PBEsol run on Cs2LaBiS4 (P2/m) finished: directional harmonic mean hole mass ⟨1/m_h*⟩⁻¹ = 0.559 m_e, isotropic shear modulus μ (Hill approximation) = 21.79 GPa, Young's modulus E in the Hill approximation = 55.48 GPa, Poisson's ratio (Voigt–Reuss–Hill average) = 0.273, longitudinal sound velocity v_l (polycrystalline) = 3.723 km/s
r²SCAN run on hexagonal Sc₂Fe₃Al (#194), (101̄1)-oriented surface, a half layer of Al termination above ScFe finished: work function φ = 3.30 eV
SevenNet-l3i5 (machine-learned potential) run on GeSn9 (R3m), +1.5% biaxial strain in the (0001) plane finished: total energy per atom referenced to zero strain = 1.690 meV/atom, average in-plane stress (tensile positive) = 0.517 GPa
r²SCAN run on ScMgPtAu (F-43m) finished: imaginary dielectric function ε_2 (interband only) at 0.5 eV = 140, imaginary dielectric function ε_2 (interband only) at 0.75 eV = 31, imaginary dielectric function ε_2 (interband only) at 1 eV = 11, imaginary dielectric function ε_2 (interband only) at 1.25 eV = 5.3, imaginary dielectric function ε_2 (interband only) at 1.5 eV = 3.7, imaginary dielectric function ε_2 (interband only) at 2 eV = 4.1
r²SCAN+rVV10 run on monoclinic Rb₂Ag₂ZrSe₂S₂ (#5) finished: average electron effective mass = 0.42 m_e
r²SCAN+rVV10 with HSE06 band edges run on monolayer WSSe (S side down) contacted by Mo(111) (remark: this method failed a lab check: a barrier's change between two contacts, against spectra) finished: n-type SBH = 0.748 eV, p-type SBH = 1.182 eV
HSE06 with spin–orbit coupling run on cubic Na3Sb (Fm-3m), electrons finished: maximum power factor divided by relaxation time at 300 K with a Seebeck coefficient magnitude of at least 100 μV/K = 6.9 ×10¹⁰ W/(m K² s)
AM05 run on tetragonal Cd₂SeS (#115), 3 + 3 superlattice finished: cell volume per atom = 26.8 Å^3/atom